Calculations on orthorhombic KCuZrS₃ (#63) with r²SCAN yield a centre of the most intense infrared absorption band of 149 cm⁻¹, an integrated IR intensity (strongest peak) of 1348 km/mol, an IR intensity summed over all modes of 3417 km/mol and a highest polar longitudinal optical phonon frequency of 336 cm⁻¹.

With r2SCAN+U and HSE06, we obtain for tusionite (MnSn(BO₃)₂) a centre of the most intense infrared absorption band of 1239 cm⁻¹, an integrated IR intensity (strongest peak) of 5467 km/mol, an IR intensity summed over all modes of 8271 km/mol and a highest polar longitudinal optical phonon frequency of 1401 cm⁻¹.

With r2SCAN and HSE06, we obtain for orthorhombic LiO₃ (#44) a centre of the most intense infrared absorption band of 933 cm⁻¹, an integrated IR intensity (strongest peak) of 429 km/mol, an IR intensity summed over all modes of 1218 km/mol and a highest polar longitudinal optical phonon frequency of 1116 cm⁻¹.

With r²SCAN, we obtain for triclinic Ba₂As₆O₁₁ (#1) a centre of the most intense infrared absorption band of 603 cm⁻¹, an integrated IR intensity (strongest peak) of 1616 km/mol, an IR intensity summed over all modes of 12585 km/mol and a highest polar longitudinal optical phonon frequency of 852 cm⁻¹.

With r²SCAN, we obtain for orthorhombic BeGeN₂ (#33) a centre of the most intense infrared absorption band of 677 cm⁻¹, an integrated IR intensity (strongest peak) of 848 km/mol, an IR intensity summed over all modes of 3907 km/mol and a highest polar longitudinal optical phonon frequency of 933 cm⁻¹.

Calculations on orthorhombic Ag₃NbSe₂S₂ (#35) with r2SCAN+rVV10 and r2SCAN yield a centre of the most intense infrared absorption band of 385 cm⁻¹, an integrated IR intensity (strongest peak) of 191 km/mol, an IR intensity summed over all modes of 437 km/mol and a highest polar longitudinal optical phonon frequency of 396 cm⁻¹.

Calculations on monoclinic Zr₃O₃N₂ (#8) with r²SCAN yield a centre of the most intense infrared absorption band of 433 cm⁻¹, an integrated IR intensity (strongest peak) of 4840 km/mol, an IR intensity summed over all modes of 13551 km/mol and a highest polar longitudinal optical phonon frequency of 796 cm⁻¹.

With r²SCAN, we obtain for rhombohedral GaSb₃(PO₄)₆ (#146) a centre of the most intense infrared absorption band of 1003 cm⁻¹, an integrated IR intensity (strongest peak) of 7754 km/mol, an IR intensity summed over all modes of 28549 km/mol and a highest polar longitudinal optical phonon frequency of 1324 cm⁻¹.